First-principles data

At the r2SCAN level, Hf5Pd3 (10-12) in P63/mcm (remark: perhaps lowered by a distortion) shows a surface energy γ of 1.67 J/m². At the r2SCAN level, PuRuB4 (131) in Cmmm shows a surface energy γ of 2.39 J/m². At the r2SCAN level, Pt2AgZn2 (101) in P4/mbm (10.5-Å-thick slab) shows a surface energy γ of 1.60 J/m². According to r2SCAN, the (211) surface of Os3Si7 in Im-3m has a surface energy γ of 1.59 J/m². According to r2SCAN+rVV10, the (011) surface of In2TiS5 in P-1 (remark: perhaps lowered by a distortion) has a surface energy γ of 0.46 J/m². According to r2SCAN, Y6ZnGe2S14 (10-10) in P3 has a surface energy γ of 0.69 J/m². According to r2SCAN, the (11-2) surface of Fe13Si2 in P-1 has a surface energy γ of 2.35 J/m². At the r2SCAN level, Pt5NiCu6 (001) in Immm (5.7-Å-thick slab) (remark: doubtful: it includes the strain energy of another functional's geometry) shows a surface energy γ of 1.84 J/m². According to r2SCAN+rVV10, the (111) surface of As16S17 in P2 has a surface energy γ of 0.14 J/m². According to r2SCAN, thorium germanate (100) in P21/c has a surface energy γ of 0.80 J/m². At the r2SCAN level, SrCu2Sb2 (112) in P4/nmm (CuSb termination above Sr2Cu2Sb2) shows a surface energy γ of 0.55 J/m². According to PBEsol, Cu3Au-type VIr3 (311) (6.9-Å-thick slab) has a surface energy γ of 3.61 J/m². At the r2SCAN level, Li2SiN4S (101) in I-4 (remark: may be polar) shows a surface energy γ of 1.98 J/m². At the r2SCAN level, Bi2Te4O11 (001) in C2/c shows a surface energy γ of 0.25 J/m². At the r2SCAN+rVV10 level, the (111) surface of Ag2GeTe3 in Cc (remark: perhaps lowered by a distortion) shows a surface energy γ of 0.41 J/m². At the r2SCAN+rVV10 level, the (100) surface of CaSb2O4 in C2/m (ending in Sb over SbO2) shows a surface energy γ of 0.16 J/m². According to r2SCAN+rVV10, Hg4Te3Se (100) in Pmn21 has a surface energy γ of 0.23 J/m². At the r2SCAN level, YNi5Ga7 (110) in Imm2 (spin polarisation off) shows a surface energy γ of 1.48 J/m². At the r2SCAN+rVV10 level, Cu2HgSiTe3S (111) in Cm shows a surface energy γ of 0.48 J/m². According to r2SCAN, Nd2Au5Zn5 (100) in Pmmm has a surface energy γ of 1.15 J/m². At the r2SCAN level, the (311) surface of Ba2YTaO6 in Fm-3m shows a surface energy γ of 1.38 J/m². According to r2SCAN, the (10-10) surface of MgRhTeO6 in P-31c (ending in TeO2 (out of RhTeO4) over RhO2 (out of RhTeO4) and Mg2O4) has a surface energy γ of 1.36 J/m². According to r2SCAN, La2RuIr3P4 (112) in P-4m2 (Ir termination above P) has a surface energy γ of 1.22 J/m². At the r2SCAN level, MgVOsIr (311) in F-43m shows a surface energy γ of 2.88 J/m². According to r2SCAN, the (100) surface of NaBa4Sb3O12 in Im-3m (ending in half a plane of Ba4O2 over O) has a surface energy γ of 1.14 J/m². At the r2SCAN+rVV10 level, HgReCl6 (0001) in P3112 shows a surface energy γ of 0.10 J/m². At the r2SCAN level, Cu2Au (151) in Cmmm shows a surface energy γ of 1.32 J/m². At the PET-OMat-S (machine-learned potential) level, PrMn2Ge2 (100) in I4/mmm (3.9-Å-thick slab) shows a surface energy γ of 1.38 J/m². At the r2SCAN+rVV10 level, Li3Ga3SiTe4Se4 (100) in P2 shows a surface energy γ of 0.62 J/m². At the PBEsol level, η-uranium trioxide (100) (5.2-Å-thick slab) shows a surface energy γ of 0.46 J/m². According to PBEsol, the (110) surface of CdZnS2 in Pmn21 (10.2 Å film) has a surface energy γ of 0.39 J/m². At the LDA level, the (11-20) surface of Li2TiN2 in P-3m1 (9.1 Å film) (remark: doubtful: it includes the strain energy of another functional's geometry) shows a surface energy γ of 1.77 J/m².